First-principles data

C15 HfW$_2$ (Fd-3m) / derived from Eliashberg theory (on r2SCAN's linear response, with PBEsol's spin-orbit correction) / depairing current density J$_d$ of the defect-free crystal 0.00 MA/cm²
orthorhombic LaYO$_3$(100)/cubic MgO(100) interface / r2SCAN+rVV10 with HSE06 band edges / VBO (film relative to the substrate) -0.08 eV / CBO (film relative to the substrate) -0.42 eV
Fe2NiSi (I4/mmm) / r2SCAN / mean Fe Bader volume 10.4 Å3 / mean Ni Bader volume 11.3 Å3 / mean Si Bader volume 12.4 Å3
BaLa$_2$ZnS$_5$ (I4/mcm) / PBEsol (remark: without LO-TO splitting) / highest optical phonon frequency at Γ 375 cm-1
monoclinic ZrO$_2$, $\mathrm{Y_{Zr}}$–$\mathrm{Y_{Zr}}$ / HSE06 (remark: the host may rearrange around Y_Zr–Y_Zr(+1); the host may rearrange around Y_Zr(+1)) / complex binding energy for $\mathrm{Y_{Zr}}^{×}$ + $\mathrm{Y_{Zr}}^{•}$ → ($\mathrm{Y_{Zr}}$-$\mathrm{Y_{Zr}}$)$^{•}$ (energy released on pairing) 1.25 eV
KHg5Br11 (C2/m) / r2SCAN+rVV10 / theoretical minimum direct band gap 2.59 eV / theoretical band gap with SOC 2.37 eV
film of cubic HoMg(100) on orthorhombic SrV$_2$O$_6$(001) / r2SCAN+rVV10 / shortest film–substrate distance 2.10 Å / interface dipole barrier -1.54 eV
Bi6GeSe10 (R-3m), (0001) surface, ending in Se over Bi, Se, Bi, Se, Se, Bi, Se and Ge, from the bulk band edges / r2SCAN+rVV10 / surface ionization potential (IP) 5.67 eV
BiMo$_2$F$_{11}$ (Ibam) / r2SCAN+U / splitting between the top valence band and the next same-spin band 0.00 eV
Li$_3$NpPu$_2$Te$_6$ (C2/m) / r2SCAN+rVV10 / effective density of states in the valence band at 300 K 9.2e+18 per cm³ / splitting between the top valence band and the next same-spin band 0.24 eV / absolute energy difference between the majority- and minority-spin VBMs 0.74 eV
CsMgPO$_4$ (P2$_1$/c) / r2SCAN / elastic stiffness C46 -0.7 GPa
La3As2 (R-3m) / r2SCAN+rVV10 / average QTAIM charge of La 1.16 e / average QTAIM charge of As -1.75 e